[DFT-r2SCAN] Zn7In2Te9 [#160]: unit cell volume (hexagonal axes, Z = 6) = 3159 Å³
[DFT-r2SCAN] KLaTh2Te4 [#166]: cell volume V (hexagonal axes, Z = 3) = 835.0 Å³
[optB88-vdW] B2NP [#160]: volume of the conventional unit cell (hexagonal axes) = 106.8 Å³, number of formula units Z = 3
[DFT (LDA)] Zn2PCl [#156]: cell volume = 83.86 Å³, number of formula units Z = 1
[DFT-r2SCAN] Co3NiAl2 [#8]: unit cell volume (12 atoms) = 141.0 Å³
[DFT-r2SCAN] AgIrS2 [R-3m]: unit cell volume (hexagonal axes) = 209.8 Å³, number of formula units Z = 3, volume per atom = 17.48 Å³
[PET-OMAD-S (machine-learned potential)] HfZr3B4 [#8]: conventional cell volume = 208.5 Å³, number of formula units Z = 2
[DFT-HSE06] BaCu2HfSe4 [I222]: conventional cell volume (16 atoms) = 440.1 Å³